DFT results

* V7Sb3O24 (P1): r2SCAN+U bulk over shear modulus 1.17, longitudinal sound speed 4.58 km/s, transverse sound speed 2.89 km/s, mean sound speed 3.18 km/s, Debye temperature 378 K, minimum lattice thermal conductivity 0.92 W/(m K)
* sodium trisilicate (C2/c): r²SCAN elastic constant (C11) 320 GPa, elastic constant (C12) 99.4 GPa, elastic constant (C13) 50.9 GPa, elastic constant (C22) 255 GPa, elastic constant (C23) 5.2 GPa, elastic constant (C33) 185 GPa